Simulation summary

Within HSE06 + spin-orbit coupling, an In0.25Ga0.75As0.75Sb0.25/In0.25Al0.625Ga0.125As0.375Sb0.625 heterostructure grown on InP(001) is found to have a conduction band lineup (In0.25Al0.625Ga0.125As0.375Sb0.625 measured from In0.25Ga0.75As0.75Sb0.25) of 0.804 eV, a valence band lineup (In0.25Ga0.75As0.75Sb0.25 measured from In0.25Al0.625Ga0.125As0.375Sb0.625) of -0.0905 eV, a theoretical band gap Eg of In0.25Ga0.75As0.75Sb0.25 of 0.534 eV and a theoretical band gap Eg of In0.25Al0.625Ga0.125As0.375Sb0.625 of 1.25 eV. Within HSE06 + spin-orbit coupling, an Al0.8125Ga0.1875Sb/In0.0625Al0.9375Sb heterostructure grown on In0.0625Al0.9375Sb(001) is found to have a conduction band lineup (In0.0625Al0.9375Sb measured from Al0.8125Ga0.1875Sb) of 0.0542 eV, a valence band lineup (Al0.8125Ga0.1875Sb measured from In0.0625Al0.9375Sb) of 0.0741 eV, a theoretical band gap Eg of Al0.8125Ga0.1875Sb of 1.39 eV and a theoretical band gap Eg of In0.0625Al0.9375Sb of 1.52 eV.